[PBEsol] Sn2SbVO6 [Pmm2, no. 25]: unit-cell volume = 141.4 Å³, number of formula units Z = 1
[r2SCAN] Ca3InTe4 [P4/nmm]: volume of the conventional unit cell = 513.3 Å³, number of formula units Z = 2
[LDA] Rn [P63/mmc, no. 194]: volume of the conventional unit cell = 109.5 Å³, number of atoms in the cell = 2
[r2SCAN] CoIr2 [P-3m1, no. 164]: unit-cell volume = 39.84 Å³, number of atoms in the cell = 3
[r2SCAN+rVV10] Cs6PtTe2 [P-62m, no. 189]: cell volume V (9 atoms) = 415.1 Å³, volume per atom = 46.12 Å³
[HSE06] BaHfRhP2 [F222, no. 22]: unit-cell volume = 438.9 Å³, number of formula units Z = 4
[PBE] BiSbSTe2 [C2/m, no. 12]: unit cell volume = 674.0 Å³, number of formula units Z = 4
[r2SCAN+U+rVV10] RbAgMnCl6 [C2, no. 5]: conventional cell volume (18 atoms) = 524.9 Å³, volume per atom = 29.16 Å³
[HSE06] In7N2P4As [R3m, no. 160]: volume of the conventional unit cell (hexagonal axes) = 964.1 Å³, number of atoms in the cell = 42, volume per atom = 22.96 Å³
[HISS] VPdNi2Ge2 [P4mm, no. 99]: volume of the conventional unit cell = 78.61 Å³, number of atoms in the cell = 6, volume per atom = 13.10 Å³
[PET-OMAD-S (machine-learned potential)] MgZnCdSe2Te [P1]: volume of the unit cell = 328.7 Å³, number of atoms in the cell = 12, volume per atom = 27.39 Å³
[optB88-vdW] Mn2FePd [P4/mmm]: volume of the unit cell = 52.37 Å³, number of atoms in the cell = 4
[PBE] Fe3CoB2 [Fmm2, no. 42]: unit cell volume = 213.2 Å³, number of formula units Z = 4, volume per atom = 8.885 Å³
[PBE] VMn2Sn [Fm-3m, no. 225] (remark: doubtful): cell volume V (Z = 4) = 218.7 Å³
[r2SCAN+D3(BJ)] TaPtSe3Te [Cm]: cell volume = 282.5 Å³, number of atoms in the cell = 12, volume per atom = 23.54 Å³
[SevenNet-0 (machine-learned potential)] Ba2CdS3 [P-3m1, no. 164]: unit cell volume = 172.3 Å³, number of atoms in the cell = 6, volume per atom = 28.71 Å³
[HSE06] NbMoW4CN5 [Pm, no. 6]: unit cell volume = 122.1 Å³, number of formula units Z = 1, volume per atom = 10.18 Å³
[PBE] Y3Rh2As2 [R-3m]: unit cell volume (hexagonal axes, 21 atoms) = 485.5 Å³
[SevenNet-0+D3(BJ) (machine-learned potential)] C4H10O [P1, no. 1]: unit-cell volume = 234.2 Å³, number of atoms in the cell = 30
[r2SCAN] ZrFe6Ge4Si2 [P6/mmm, no. 191] (remark: doubtful: this method may have relaxed the cell to another structure than the given one): unit cell volume = 176.5 Å³, number of atoms in the cell = 13
[r2SCAN] PbPtF8 [C2]: unit cell volume (Z = 2) = 267.2 Å³, volume per atom = 13.36 Å³
[r2SCAN+rVV10] Rb2TlScBr6 [Fm-3m, no. 225]: conventional cell volume = 1494 Å³, number of atoms in the cell = 40
[r2SCAN] KTlSiF6 [P312, no. 149]: unit-cell volume (Z = 1) = 160.1 Å³, volume per atom = 17.79 Å³
[r2SCAN+D4] CuAuCl4 [C2/c, no. 15]: unit-cell volume (Z = 4) = 534.5 Å³
[r2SCAN] BaSr2MgSi2O8 [P-3m1]: unit cell volume (14 atoms) = 183.5 Å³
[r2SCAN+D4] BiSeBr [Pnma, no. 62]: unit cell volume (Z = 4) = 364.1 Å³
[r2SCAN] ScOsGe [P-62m]: unit cell volume (9 atoms) = 144.5 Å³
[MACE-MPA-0 (machine-learned potential)] SrMg2Ag3 [P6/mmm]: cell volume V (6 atoms) = 141.8 Å³
[PET-OMAD-S+D3(BJ) (machine-learned potential)] CdZn3Te4 [I-42m, no. 121]: cell volume (16 atoms) = 453.9 Å³
[PBE] Ru2Fe2Al3C2 [P4/mmm, no. 123]: conventional cell volume (18 atoms) = 198.2 Å³
[PBEsol] SrAl4 [I4/mmm, no. 139]: unit cell volume (Z = 2) = 217.6 Å³
[rVV10] SnTiSSe3 [P3m1]: unit cell volume = 144.3 Å³, number of atoms in the cell = 6, volume per atom = 24.05 Å³